| compound | space group | functional | result |
|---|---|---|---|
| InAl2GaP2Bi2 | Amm2 | GGA-PBEsol | atomic volume 26.9 Å³/atom |
| RhPt3 | Pm-3m | r²SCAN | number of electrons in occupied 4d states per Rh atom 8.2; barycentre of the filled part of the Rh 4d band referenced to the Fermi energy -2.60 eV; number of electrons in occupied 5d states per Pt atom 8.9; barycentre of the filled part of the Pt 5d band referenced to the Fermi energy -3.61 eV |
| orthorhombic AlCuTeSe | I212121 | r²SCAN | E_f -0.56 eV per atom |
| TaNb6Pt | Pm-3 | r²SCAN | total DOS at the Fermi energy calculated with SOC 1.22 per eV per atom; cohesive energy with SOC 6.59 eV per atom |